DFT results

## FeO (#12), (111) slab, FeO-terminated, with FeO beneath
r²SCAN+U results
outer atoms move out from slab middle (Fe): -0.13 Å
outer atoms move out from slab middle (O): -0.09 Å

## Y3MgZn4 (R-3m), (10-11) surface, ending in half a plane of Mg over Zn
r2SCAN results
outer atoms move out from slab middle (Mg): -0.32 Å

## TlCrO3 (#62), (100) slab, terminated by 2 O, with TlO beneath
r²SCAN+U results
outer atoms move out from slab middle (O): -0.19 Å

## Al8C3N4 (R-3m), (10-14) surface, ending in AlN over Al2C
r2SCAN results
outer atoms move out from slab middle (N): 0.28 Å
outer atoms move out from slab middle (Al): -0.29 Å

## CrTi2Se6 (#12), (20-1) slab, terminated by 3 Se, with CrTi2 beneath
r²SCAN+rVV10 results
outer atoms move out from slab middle (Se): 0.04 Å

## CaPd2Ge2 (#139), (001) slab, terminated by a half layer of Ca, with Ge beneath
r2SCAN results
outer atoms move out from slab middle (Ca): -0.43 Å

## Ni3Sn-type LaAl3, (10-11) slab, terminated by 2 Al, with La beneath
r2SCAN results
outer atoms move out from slab middle (Al): -0.20 Å

## L21 Cu2HfAl, (100) slab, terminated by a half layer of Cu, with HfAl beneath
r2SCAN results
outer atoms move out from slab middle (Cu): -0.19 Å

## C5H10N7NaO2 (#2), (011) slab, terminated by 2 H, with HO beneath
r²SCAN+rVV10 results
outer atoms move out from slab middle (H): 0.04 Å

## Ca9Sn3N2 (P-3m1), (10-10) surface, ending in half a plane of CaSn over 2 Ca
r2SCAN results
outer atoms move out from slab middle (Ca): -0.28 Å
outer atoms move out from slab middle (Sn): -0.18 Å

## Y12Ni6Sn (Im-3), (100) surface, ending in Ni over 4 Y and Y4Ni4Sn
r2SCAN results
outer atoms move out from slab middle (Ni): -1.15 Å

## alpha-SrCr2O4, (201) slab, terminated by Sr (out of SrO8), with 8 O (out of SrO8) and Sr2Cr8 beneath
r²SCAN+U results
outer atoms move out from slab middle (Sr): -0.03 Å

## YCo2B2 (#139), (103) slab, Co-terminated, with B beneath
r2SCAN results
outer atoms move out from slab middle (Co): -0.17 Å

## CaNiGa6 (P4/mmm), (001) surface, ending in half a plane of Ca over Ga
r2SCAN results
outer atoms move out from slab middle (Ca): -0.38 Å

## orthorhombic inverse perovskite Ca3SiO (#62), (100) slab, Ca-terminated, with CaSiO beneath
r2SCAN results
remark: The ionisation energy lies outside the usual range, so it may be wrong
outer atoms move out from slab middle (Ca): -0.35 Å

## Zr8C2N (#12), (110) slab, terminated by a half layer of N, with Zr beneath
r2SCAN results
outer atoms move out from slab middle (N): -0.74 Å